- Mg3AuAg2 (P4/mmm): r2SCAN+SOC formation enthalpy -0.35 eV atom⁻¹
- Y-Cu-Al compound YCu2Al5 (Immm): r2SCAN average volume per atom 16.7 Å^3/atom
- Mg15Si (magnesium silicide) (P-6m2): r2SCAN a-axis length 6.281 Å, unit cell dimension c 10.20 Å
- Rh-Ir-Ga compound RhIrGa4 (I4_1/amd): r2SCAN L* 80, a* 3, yellowness (b*) 8, C* 9